Calculated properties

## UAs2O6 (C2/m, no. 12)
r2SCAN+rVV10 results
density of states effective mass of holes: 1.6 m_0
effective density of states at the valence band edge at 300 K: 5e+19 cm⁻³
splitting of the top two valence bands: 0.82 eV